SevenNet-0 (machine-learned potential) gives Pt₂ZnAl (P4/mmm, tetragonal) a unit-cell volume (4 atoms) of 58.63 Å³ and a volume per atom of 14.66 Å³.

PET-OMat-S (machine-learned potential) gives MgCd₅Te₅Se (Cm, monoclinic) a cell volume (24 atoms) of 835.6 Å³.

HSE06 hybrid DFT gives BaMgPtO₃ (C2/m, monoclinic) a volume of the unit cell (Z = 4) of 354.1 Å³.

r2SCAN+rVV10 predicts that Pb₄S₃Se (Amm2, orthorhombic) has a unit cell volume of 425.0 Å³ and a number of formula units Z of 2.

PET-MAD-S 1.6 (machine-learned potential) predicts that ScGa₃Al₄N₈ (Pm, monoclinic) has a volume of the unit cell of 180.0 Å³, a number of atoms in the cell of 16 and a volume per atom of 11.25 Å³.

AM05 gives Mg₃PAs (Cmme, orthorhombic) a conventional cell volume of 461.1 Å³ and a number of atoms in the cell of 20.

r2SCAN+D4 gives hexagonal Ge₂Sb₂Te₅ a volume of the conventional unit cell (Z = 1) of 270.4 Å³.

r2SCAN meta-GGA gives LuHfN₂ (I4₁/amd, tetragonal) a volume of the unit cell (16 atoms) of 196.2 Å³ and a volume per atom of 12.26 Å³.

r2SCAN meta-GGA gives K2NiF4-type Ba₂ZrO₄ a cell volume V of 237.3 Å³ and a number of formula units Z of 2.

SevenNet-l3i5 (machine-learned potential) predicts that FeBiBr (Pmn2₁, orthorhombic) has a unit cell volume (6 atoms) of 132.1 Å³.

r2SCAN meta-GGA gives LiVS₂ (R3̄m, rhombohedral) a cell volume V (hexagonal axes, 12 atoms) of 190.7 Å³ and a volume per atom of 15.89 Å³.

r2SCAN meta-GGA gives CsIr₂SnSb (I4mm, tetragonal) a volume of the unit cell (10 atoms) of 286.2 Å³.

r2SCAN meta-GGA gives Rb₂CO₃ (P2₁/c, monoclinic) a unit cell volume of 432.2 Å³ and a number of formula units Z of 4.

r2SCAN meta-GGA gives KCoMn₂S₄ (P2/c, monoclinic) a volume of the conventional unit cell of 409.4 Å³ and a number of atoms in the cell of 16.

DFT (PBEsol) gives MgAl₂GeN₄ (I4̄2m, tetragonal) a unit cell volume of 177.4 Å³ and a number of atoms in the cell of 16.

HSE06 hybrid DFT gives Ta2AlC (R-3m) a unit cell volume (hexagonal axes, Z = 3) of 174.5 Å³ and a volume per atom of 14.54 Å³.

r2SCAN+rVV10 predicts that CuSi₂P₃ (Cm, monoclinic) has a cell volume V (12 atoms) of 212.8 Å³.

revPBE predicts that Ti3Mo3SiGe2 (P-62m) has a unit cell volume (Z = 1) of 142.4 Å³.

DFT (PBEsol) predicts that AgCuAl₂ (P6̄m2, hexagonal) has a unit cell volume of 58.99 Å³ and a number of formula units Z of 1.

r2SCAN meta-GGA predicts that Hf3In2Ga (P21) has a cell volume V of 494.6 Å³ and a number of atoms in the cell of 24.

rev-vdW-DF2 predicts that SnGeTe3 (P-31m) has a unit cell volume (Z = 2) of 316.3 Å³.

r2SCAN meta-GGA gives SrPdGa (Pnma, orthorhombic) a cell volume (12 atoms) of 268.0 Å³ and a volume per atom of 22.33 Å³.

r2SCAN meta-GGA gives Co₇PdN₂ (P4/mmm, tetragonal) a unit cell volume (10 atoms) of 104.8 Å³.

DFT (PBEsol) predicts that Ta2SnSe4 (Imm2) has a conventional cell volume (Z = 2) of 319.5 Å³.